DFT results

rhombohedral CuGeAsTe [R3m] was studied in DFT (r2SCAN), where its unit cell volume (hexagonal axes) equals 294.6 Å³ and its number of formula units Z equals 3.
Within DFT (PBEsol), MgAg2SiSe4 [I-4] is found to have a cell volume of 392.2 Å³, a number of atoms in the cell of 16 and a volume per atom of 24.51 Å³.
Within r2SCAN+rVV10, monoclinic Mg2Nb2O7 [C2/m] is found to have a cell volume (Z = 2) of 293.9 Å³ and a volume per atom of 13.36 Å³.
Within revTPSS, WZ InP is found to have a cell volume (4 atoms) of 103.7 Å³.
zinc-blende CdTe [F-43m] was studied in DFT (PBEsol), where its volume of the unit cell (8 atoms) equals 270.8 Å³ and its volume per atom equals 33.85 Å³.
Within hybrid DFT (HSE06), orthorhombic Fe5Ge [Cmmm] is found to have a unit-cell volume (12 atoms) of 153.5 Å³.
Li2NF [P-6m2] was studied in DFT (PBEsol), where its unit cell volume (Z = 2) equals 70.26 Å³.
tetragonal ZrO2 [P42/nmc] was studied in DFT (PBE), where its unit cell volume (Z = 2) equals 69.59 Å³ and its volume per atom equals 11.60 Å³.
Within DFT (PBEsol), GaAl5P3As3 [P3m1] is found to have a unit cell volume (Z = 1) of 259.4 Å³ and a volume per atom of 21.62 Å³.
Within hybrid DFT (HSE06), orthorhombic YScS3 [Pnma] is found to have a unit cell volume (Z = 4) of 424.0 Å³.
Within PET-OMat-S (machine-learned potential), rhombohedral In3GaAs3Bi [R3m] is found to have a volume of the unit cell (hexagonal axes) of 734.1 Å³ and a number of formula units Z of 3.
trigonal Pt2CuAl6 [P-3m1] was studied in rVV10, where its conventional cell volume (Z = 1) equals 156.6 Å³.